Simulation summary

Within HSE06, In4NPSb2 in I-4, #82 is found to have a conventional cell volume of 421.0 Å³ and a number of formula units Z of 2. Within LDA, CoOBr in Pmmn, #59 is found to have a unit cell volume (Z = 2) of 88.18 Å³ and a volume per atom of 14.70 Å³. Within rVV10, InGa7Se6S2 in P3m1, #156 is found to have a unit cell volume of 406.3 Å³ and a number of atoms in the cell of 16. Ni5PdGe3 in Amm2 was studied in r2SCAN (remark: doubtful: it relaxed to a cell whose proportions differ from the given one's by over 8%), where its volume of the unit cell (Z = 2) equals 223.9 Å³. GaAsSe in P213, #198 was studied in PBE, where its volume of the unit cell (12 atoms) equals 260.6 Å³ and its volume per atom equals 21.72 Å³. Within r²SCANh, Bi2NiO6 in P42/mnm is found to have a conventional cell volume of 223.0 Å³ and a number of atoms in the cell of 18. Within PBEsol, Be2HgZnTe4 in Cm, #8 is found to have a volume of the unit cell of 423.5 Å³ and a number of formula units Z of 2. Within PBE, Tl3AsSe2S in Cm, #8 is found to have a conventional cell volume (Z = 2) of 438.4 Å³. Ba2IBrF2 in P4mm, #99 was studied in r2SCAN, where its unit cell volume equals 166.9 Å³ and its number of atoms in the cell equals 6. RbK2ScBr6 in R3, #146 was studied in B1WC, where its volume of the conventional unit cell (hexagonal axes, Z = 3) equals 1119 Å³. FePt4Ni4 in I4/mmm, #139 was studied in MACE-MPA-0 (machine-learned potential), where its cell volume (18 atoms) equals 239.5 Å³. Within r2SCAN, CaGaNbO5 in C2/c, #15 is found to have a conventional cell volume of 414.4 Å³ and a number of atoms in the cell of 32. CrSiTeO8 in P-1 was studied in r²SCAN+rVV10, where its unit cell volume equals 300.3 Å³ and its number of formula units Z equals 2. Within SevenNet-l3i5 (machine-learned potential), GeTiO4 in P-4m2, #115 is found to have a cell volume of 62.31 Å³ and a number of formula units Z of 1. Within r2SCAN, CrTi7(CO3)16 in P-1, #2 is found to have a cell volume V (Z = 1) of 823.0 Å³. Within SevenNet-l3i5 (machine-learned potential), rocksalt stannous telluride is found to have a cell volume V (8 atoms) of 263.7 Å³. NiSi2S5 in Cmcm, #63 was studied in r²SCAN+rVV10, where its cell volume V (Z = 8) equals 1284 Å³. Within r2SCAN, YMoN3 in P21/m, #11 is found to have a cell volume of 153.5 Å³ and a number of formula units Z of 2. Within PBE, EuPd3 in Pm-3m, #221 is found to have a volume of the conventional unit cell of 73.32 Å³ and a number of atoms in the cell of 4. barium metatitanate in Amm2, #38 was studied in PBEsol, where its cell volume equals 127.9 Å³ and its number of formula units Z equals 2. Within PBEsol, Ba3SrGe2 in P21/m is found to have a unit cell volume (12 atoms) of 429.7 Å³. Cs2Ag2Br3Cl3 in Fmm2, #42 was studied in PET-OMAD-S (machine-learned potential), where its volume of the conventional unit cell equals 1166 Å³ and its number of atoms in the cell equals 40. HCoOCl in P63mc, #186 was studied in HSE06, where its volume of the unit cell equals 103.8 Å³, its number of atoms in the cell equals 8 and its volume per atom equals 12.97 Å³. Within LDA, HfTi2Mg in P4/mmm, #123 is found to have a unit-cell volume (4 atoms) of 71.24 Å³.